compound & space group & system & theory & remark & formation energy [eV] \\
\hline
A15 Nb$_3$Ir & - & Vac$_\text{Ir}^{×}$ center, under iridium-rich conditions & DFT (r2SCAN) & - & 5.5 \\
Ca$_2$CoPtN & P4/mmm, tetragonal & Vac$_\text{N}^{×}$ center, 30-atom cell, μ$_i$ = μ$_i$(pure element) & DFT (PBEsol) & - & 3.4 \\
BiTi$_8$O$_7$ & Cmmm, orthorhombic & Vac$_\text{Bi}^{×}$ center, under bismuth-rich conditions & DFT (r2SCAN) & - & 0.7 \\
In$_4$NP$_3$ & Pmm2, orthorhombic & P$_\text{N}^{×}$ center, 32-atom cell, μ$_i$ = μ$_i$(pure element) & DFT (LDA) & doubtful: it includes the strain energy of another functional's geometry & -0.8 \\
A15 Cr$_3$Si & - & Vac$_\text{Cr}^{×}$ center, under chromium-rich conditions & DFT (r2SCAN) & - & 1.9 \\
rocksalt HgSe & Fm$\bar{3}$m, cubic & Vac$_\text{Hg}^{×}$ center, under mercury-rich conditions & DFT (r2SCAN) & Another defect let the crystal relax to a form that is 8 meV per atom lower, so the crystal may be unstable, though in a metal so small a gain may come from the sampling of k-points & 1.2 \\
Mg2TiGa & P4/mmm & neutral Xe interstitial, 32-atom cell, from the pure elements & MS-PBEl & doubtful: it includes the strain energy of another functional's geometry & 9.3 \\
ZrPd$_6$Zn & P4/mmm, tetragonal & Vac$_\text{Zn}^{×}$ center, 32-atom cell, μ$_i$ = μ$_i$(pure element) & hybrid DFT (HSE06) & doubtful: it includes the strain energy of another functional's geometry & 2.9 \\